Calculated properties

Q: What does B3LYP give for Hf3ZrO8 (Cm) (remark: doubtful: it includes the strain energy of another functional's geometry)?
A: The configurational energy (Pm ordering taken as zero) is -0.120 meV atom⁻¹.